Computed values

When KTh$_{2}$Nb$_{3}$O$_{12}$ (potassium thorium niobium oxide) in No. 36 is calculated with r²SCAN, the unit cell volume is 978.5 Å³ and the number of atoms in the cell is 72. We ran revPBE on Pb$_{2}$ZrHfO$_{6}$ (lead zirconium hafnium oxide) in No. 225 and found that its unit cell volume is 591.4 Å³, its number of atoms in the cell is 40 and its volume per atom is 14.79 Å³. We ran r²SCAN on Mo$_{4}$C (molybdenum carbide) in No. 31 and found that its unit cell volume is 276.0 Å³, its number of atoms in the cell is 20 and its volume per atom is 13.80 Å³. When Mn$_{3}$PtAs (manganese platinum arsenide) in No. 115 is calculated with r²SCAN, the unit cell volume is 98.28 Å³ and the number of atoms in the cell is 5.